Ag2F8ScSr (#2) was studied in r²SCAN, where its E_hull equals 63 meV atom⁻¹, its cohesive energy equals 4.51 eV per atom and its crystal density equals 4.89 g cm⁻³.